Simulation summary

formula & space group & system & method & remark & highest power factor over relaxation time (300 K) [×10¹⁰ W/(m K² s)] & highest power factor over relaxation time (600 K) [×10¹⁰ W/(m K² s)] & highest power factor over relaxation time (900 K) [×10¹⁰ W/(m K² s)] \\
\hline
AgGaMg2S4 & No. 121 & hole transport & HSE06 + spin-orbit coupling & - & 23 & 33 & 38 \\
BaMgO6SrW & No. 216 & hole transport & r2SCAN + spin-orbit coupling & - & 34 & 62 & 74 \\
Sb2SrZn2 & No. 164 & hole transport & r2SCAN + spin-orbit coupling & The undoped crystal's own electrons and holes change the coefficient by 10 μV/K or more up to 10²⁰ per cm³ at 300 K, up to 10²⁰ at 600 K and up to 10²⁰ at 900 K, and the second set's often at heavier doping and lower temperature too. Those values, of which some even have their sign reversed, hang on the overlap, and on giving electrons and holes the same relaxation time. r2SCAN can close a real gap. HSE06 gives these bands a gap of 0.13 eV & 2.7 & 8.1 & 15 \\
praseodymium tribromide (PrBr3) & No. 176 & electrons as charge carriers & r2SCAN + spin-orbit coupling & - & 7.5 & 20 & 31 \\